{"formula": "Ag2InAu", "sg": "#123", "xc": "SevenNet-0 (machine-learned potential)", "lowest optical phonon at the zone centre (negative if imaginary) [cm⁻¹]": 61.38}
{"formula": "titanium orthosilicate", "sg": "#119", "xc": "rigid-ion Morse (force field)", "lowest optical phonon at the zone centre (negative if imaginary) [cm⁻¹]": 81.09}
{"formula": "KNaTe", "sg": "P4/nmm", "xc": "r²SCAN+D3(BJ)", "lowest optical phonon at the zone centre (negative if imaginary) [cm⁻¹]": 61.41}
{"formula": "LiO3Br", "sg": "#160", "xc": "MACE-MPA-0+D3(BJ) (machine-learned potential)", "lowest optical phonon at the zone centre (negative if imaginary) [cm⁻¹]": -32.74}